We ran LDA on GaSc2N3 (P3m1) and found that its unit cell volume is 77.90 Å³, its number of formula units Z is 1 and its volume per atom is 12.98 Å³.
We ran MACE-MPA-0 (machine-learned potential) on Sn3Se4 (Pbam) (remark: doubtful: it relaxed to a cell whose proportions differ from the given one's by over 8%) and found that its unit cell volume (Z = 2) is 430.2 Å³.
We ran LDA on Zr4Rh4BiSb3 (P-43m) and found that its unit cell volume (12 atoms) is 245.4 Å³ and its volume per atom is 20.45 Å³.
When KCaWNbO6 (F-43m) is calculated with r2SCAN, the unit cell volume (Z = 4) is 499.9 Å³ and the volume per atom is 12.50 Å³.
When In5AlP2As4 (Cm) is calculated with TPSS, the unit cell volume is 649.9 Å³, the number of formula units Z is 2 and the volume per atom is 27.08 Å³.
We ran MS2 on Zr3Cu (Pm-3m) and found that its unit cell volume (4 atoms) is 78.40 Å³.
We ran r2SCAN+rVV10 on Ca3RhGa3Ge2 (P-62m) and found that its unit cell volume is 177.8 Å³ and its number of atoms in the cell is 9.
We ran PBEsol on Hf2Si2CGe3 (Amm2) and found that its unit cell volume is 312.4 Å³ and its number of formula units Z is 2.
When L12 TiIr3 (Pm-3m) is calculated with PBEsol, the unit cell volume (Z = 1) is 56.32 Å³.
When SnHfO4 (Cmmm) is calculated with PET-MAD-S 1.6 (machine-learned potential), the unit cell volume is 147.9 Å³, the number of atoms in the cell is 12 and the volume per atom is 12.32 Å³.
We ran r2SCAN on Sc4AgAl12 (Im-3m) and found that its unit cell volume (Z = 2) is 597.4 Å³.
When MgRh5In4 (C2/m) is calculated with r2SCAN, the unit cell volume (20 atoms) is 322.4 Å³ and the volume per atom is 16.12 Å³.
We ran r2SCAN+U on CuBeO2 (P-4m2) and found that its unit cell volume is 69.68 Å³ and its number of atoms in the cell is 8.
We ran r2SCAN+rVV10 on Al3NTe3 (P-1) and found that its unit cell volume (28 atoms) is 760.2 Å³.
When Cs5CoO4 (I-4) is calculated with PBE, the unit cell volume (Z = 2) is 741.2 Å³.
We ran PET-OMAD-S (machine-learned potential) on IrRh6Zn (P4/mmm) and found that its unit cell volume is 108.2 Å³ and its number of formula units Z is 1.
When V2Ga (Fmmm) is calculated with PET-MAD-S 1.6 (machine-learned potential), the unit cell volume (Z = 4) is 165.0 Å³.
We ran PBEsol on PtPd2Cu9 (P4/mmm) and found that its unit cell volume is 148.2 Å³ and its number of atoms in the cell is 12.
When CoNiSi2 (Pmm2) is calculated with PET-OMat-S (machine-learned potential), the unit cell volume is 45.67 Å³ and the number of atoms in the cell is 4.
When Hf2Ti2NbN5 (I4mm) is calculated with PET-OMat-S (machine-learned potential), the unit cell volume is 217.0 Å³ and the number of formula units Z is 2.
We ran r2SCAN on rutile-type tantalum dioxide and found that its unit cell volume is 70.32 Å³, its number of formula units Z is 2 and its volume per atom is 11.72 Å³.
We ran PET-OMat-S (machine-learned potential) on B5N2P2Sb (R3m) and found that its unit cell volume (hexagonal axes, Z = 3) is 317.6 Å³.
When Ta4Ni3B2 (P-62m) is calculated with r2SCAN, the unit cell volume (9 atoms) is 114.4 Å³ and the volume per atom is 12.71 Å³.
We ran r2SCAN+rVV10 on Co2LiSn (Fm-3m) and found that its unit cell volume (Z = 4) is 200.9 Å³.
We ran LDA on RbCaHfNbO6 (F-43m) and found that its unit cell volume is 517.6 Å³, its number of atoms in the cell is 40 and its volume per atom is 12.94 Å³.
We ran r2SCAN on Mg2ScZrAu2In2 (P-4m2) and found that its unit cell volume (Z = 1) is 160.4 Å³ and its volume per atom is 20.05 Å³.
When RbKO6 (C2/m) is calculated with MACE-MPA-0 (machine-learned potential) (remark: doubtful: it relaxed to a cell whose proportions differ from the given one's by over 8%), the unit cell volume is 302.3 Å³ and the number of formula units Z is 2.
When C2As2Te (P-3m1) is calculated with r2SCAN+D3(BJ), the unit cell volume (Z = 1) is 81.42 Å³ and the volume per atom is 16.28 Å³.
We ran r2SCAN on SrMgAu4Sn2 (R-3m) and found that its unit cell volume (hexagonal axes, 24 atoms) is 538.8 Å³ and its volume per atom is 22.45 Å³.
When In7P6As (R3m) is calculated with PET-OMat-S (machine-learned potential), the unit cell volume (hexagonal axes) is 1129 Å³ and the number of formula units Z is 3.
When CmTe2 (P4/nmm) is calculated with r2SCAN+rVV10, the unit cell volume is 178.3 Å³ and the number of atoms in the cell is 6.
We ran r2SCAN+rVV10 on TiNb4Te8 (P6_3/mmc) and found that its unit cell volume is 665.9 Å³ and its number of atoms in the cell is 26.